Calculated properties

We ran DFT (r2SCAN) on LiZrPdAl (F-43m) and found that its energy above hull is 0.0 meV/atom, its cohesive energy is 4.41 eV/atom and its density is 6.04 g/cm³.

When NpLaRb2O6 (Fm-3m) is calculated with DFT (r2SCAN), the energy above hull is 14 meV/atom, the cohesive energy is 5.51 eV/atom, the density is 6.17 g/cm³ and the formation energy with spin-orbit coupling is -2.867 eV/atom.

We ran DFT (r2SCAN) on KPrCr2O8 (P-3m1) (remark: 4f levels left out) and found that its energy above hull is 22 meV/atom and its density is 3.07 g/cm³.

When SnB2S4 (P2_1/c) is calculated with DFT (r2SCAN), the energy above hull is 19 meV/atom, the cohesive energy is 4.40 eV/atom, the density is 3.39 g/cm³ and the formation energy with spin-orbit coupling is -0.473 eV/atom.

When ZnCdCuF6 (P-31c) is calculated with DFT (r2SCAN), the energy above hull is 42 meV/atom, the cohesive energy is 3.57 eV/atom and the density is 5.18 g/cm³.

When Tl3LiTe2S6 (C2/m) is calculated with DFT (r2SCAN), the energy above hull is 55 meV/atom, the cohesive energy is 2.87 eV/atom, the density is 6.01 g/cm³ and the formation energy with spin-orbit coupling is -0.316 eV/atom.

We ran r2SCAN+rVV10 on tetrafluorobenzoquinone (C6O2F4) (P2_1/c) and found that its energy above hull is 407 meV/atom, its cohesive energy is 5.41 eV/atom and its density is 2.17 g/cm³.

When K5V2S6 (C2/c) is calculated with r2SCAN+rVV10, the energy above hull is 7 meV/atom, the cohesive energy is 3.90 eV/atom and the density is 2.17 g/cm³.

We ran r2SCAN+rVV10 on Rb3FrH4 (I4/mmm) and found that its energy above hull is 15 meV/atom, its density is 3.55 g/cm³ and its formation energy with spin-orbit coupling is -0.253 eV/atom.

We ran r2SCAN+rVV10 on URb2As2S6 (C2/m) and found that its energy above hull is 94 meV/atom, its cohesive energy is 3.90 eV/atom, its density is 3.86 g/cm³ and its formation energy with spin-orbit coupling is -0.978 eV/atom.

When MgSnTeO6 (P-31c) is calculated with DFT (r2SCAN), the energy above hull is 57 meV/atom, the cohesive energy is 4.47 eV/atom, the density is 6.13 g/cm³ and the formation energy with spin-orbit coupling is -1.759 eV/atom.

When TlClO3 (R3m) is measured, the density is 5.5 g/cm³ (trigonal). When TlClO3 (phase not stated) is measured, the formation enthalpy is -134 kJ/mol (298 K). When thallous chlorate (TlClO3) (R3m) is calculated with DFT (r2SCAN), the energy above hull is 174 meV/atom, the cohesive energy is 2.72 eV/atom, the density is 5.59 g/cm³ and the formation energy with spin-orbit coupling is -0.300 eV/atom.

When ScPmK2Se4 (P2/m) is calculated with r2SCAN+rVV10 (remark: 4f levels left out), the energy above hull is 22 meV/atom and the density is 4.34 g/cm³.

Measurements on YMnO3 (hexagonal, P63cm) find a density of 5.14 g/cm³ (single crystal). When paraelectric hexagonal yttrium manganate is calculated with r2SCAN+U, the energy above hull is 22 meV/atom and the density is 5.10 g/cm³.

When CaAgLiBr4 (Imma) is calculated with r2SCAN+rVV10, the energy above hull is 22 meV/atom, the cohesive energy is 3.43 eV/atom and the density is 4.07 g/cm³.

We ran DFT (r2SCAN) on InAc2NaS5 (Cmc2_1) and found that its energy above hull is 12 meV/atom, its cohesive energy is 4.70 eV/atom, its density is 5.60 g/cm³ and its formation energy with spin-orbit coupling is -1.885 eV/atom.

When Eu2Mo3O12 (Pba2) is calculated with DFT (r2SCAN), the energy above hull is 10 meV/atom, the cohesive energy is 5.76 eV/atom and the density is 4.41 g/cm³.

We ran r2SCAN+U on Ta3UO10 (Fddd) and found that its energy above hull is 0.0 meV/atom and its density is 8.25 g/cm³.

When FeO(SO4) (C2/c) is calculated with r2SCAN+U, the energy above hull is 159 meV/atom and the density is 3.42 g/cm³.

When C20H26N4O6 (P-1) is calculated with r2SCAN+rVV10, the energy above hull is 137 meV/atom, the cohesive energy is 4.81 eV/atom and the density is 1.42 g/cm³.

We ran DFT (r2SCAN) on Pr3Al4AmO12 (C2) (remark: 4f levels left out) and found that its energy above hull is 5 meV/atom, its density is 7.49 g/cm³ and its net moment without 4f moments is 6 μB per formula unit.

We ran DFT (r2SCAN) on In3Tl2RbF12 (R-3m) and found that its energy above hull is 16 meV/atom, its cohesive energy is 3.93 eV/atom, its density is 5.30 g/cm³ and its formation energy with spin-orbit coupling is -2.644 eV/atom.

When RuNiZr2Sb2 (I-42d) is calculated with DFT (r2SCAN), the energy above hull is 0.0 meV/atom, the cohesive energy is 5.42 eV/atom, the density is 8.11 g/cm³ and the formation energy with spin-orbit coupling is -0.845 eV/atom.

We ran DFT (r2SCAN) on Bi6MgO20P4 (P-1) and found that its energy above hull is 4 meV/atom, its cohesive energy is 4.80 eV/atom, its density is 6.96 g/cm³ and its formation energy with spin-orbit coupling is -1.936 eV/atom.

When Ga2Se5 (C2/m) is calculated with r2SCAN+rVV10, the energy above hull is 33 meV/atom, the cohesive energy is 3.26 eV/atom and the density is 5.10 g/cm³.

When NaCr2AmO8 (I-4m2) is calculated with DFT (r2SCAN), the energy above hull is 0.0 meV/atom, the cohesive energy is 5.02 eV/atom, the density is 5.01 g/cm³ and the formation energy with spin-orbit coupling is -2.284 eV/atom.

We ran r2SCAN+rVV10 on C24H20FeN10O2 (P-1) and found that its energy above hull is 235 meV/atom, its cohesive energy is 5.14 eV/atom and its density is 1.52 g/cm³.

We ran DFT (r2SCAN) on NpLa2Li3S6 (C2/m) and found that its energy above hull is 52 meV/atom, its cohesive energy is 4.91 eV/atom, its density is 4.42 g/cm³ and its formation energy with spin-orbit coupling is -2.008 eV/atom.

We ran DFT (r2SCAN) on U3PbRb2O12 (R-3m) and found that its energy above hull is 47 meV/atom, its cohesive energy is 5.76 eV/atom, its density is 6.21 g/cm³ and its formation energy with spin-orbit coupling is -2.748 eV/atom.

We ran r2SCAN+U on Co2Sr5F16 (Ccce) and found that its energy above hull is 2 meV/atom and its density is 4.20 g/cm³.

We ran r2SCAN+rVV10 on C15H13ClN4O (P-1) and found that its energy above hull is 275 meV/atom, its cohesive energy is 5.03 eV/atom and its density is 1.48 g/cm³.

We ran DFT (r2SCAN) on Ba2PoO4 (I4/mmm) and found that its energy above hull is 4 meV/atom, its cohesive energy is 4.71 eV/atom, its density is 6.92 g/cm³ and its formation energy with spin-orbit coupling is -2.103 eV/atom.